DFT results

r2SCAN with HSE06 band edges predicts that Dy at the Ag position in silver cobalt oxide (P6$_3$/mmc) (Wyckoff position 2c at (1/3, 2/3, 0.25)) has a number of unpaired electrons outside 4f shells in charge state +1 of 1.